Computed values

Pb4SSe2Te [P4/mmm] by DFT-PBEsol => unit cell volume 232.4 Å³, number of atoms in the cell 8
F$_3$LiMn$_2$O$_2$ [Cmcm, #63] by r2SCAN+U => unit cell volume 374.7 Å³, number of atoms in the cell 32
BrKO$_6$Pd [P312, #149] by DFT-r2SCAN => unit cell volume 130.3 Å³, number of formula units Z 1, volume per atom 14.48 Å³
LaAlSn2 [P4/mmm] by DFT-r2SCAN => unit cell volume (4 atoms) 103.3 Å³, volume per atom 25.82 Å³